GeTeSe [No. 71] | r²SCAN+rVV10 (remark: without LO-TO splitting) | highest optical phonon frequency at Γ: 287 1/cm
Hf<sub>2</sub>Ti<sub>2</sub>Ru [No. 166] | r²SCAN (remark: without LO-TO splitting) | highest optical phonon frequency at Γ: 249 1/cm